With HSE06 hybrid DFT, we obtain for IrSn2 [I4/mcm] a unit-cell volume (Z = 4) of 234.9 Å³. Calculations on Mg₂GeSiN₄ [#31] with HSE06 hybrid DFT yield a volume of the unit cell of 177.3 Å³ and a number of formula units Z of 2.